DFT results

formula & symmetry & system & theory & result \\
\hline
AgHg2AlTe4 & I-42m & at 300 K & r2SCAN+rVV10 & frequency below which heat is carried (50%) 17 cm-1; frequency below which heat is carried (90%) 70 cm-1 \\
CsAgScCl6 & C2 & - & r2SCAN+rVV10 shifted to the HSE06 gap & refractive index at long wavelengths 1.82; electronic permittivity 3.33; refractive index at 589 nm 1.95; birefringence at long wavelengths 0.241; birefringence at 589 nm 0.592; onset of direct absorption at 1 per μm 1.87 eV \\
HgZnAsI & Pna21 & - & r2SCAN+rVV10 & volume 30.3 Å³/atom \\
CaPt(BO3)2 & #148 & calculated at 300 K & r2SCAN meta-GGA & lattice thermal conductivity (a) 18 W/(m K); lattice thermal conductivity (b) 18 W/(m K); lattice thermal conductivity (c) 7.7 W/(m K) \\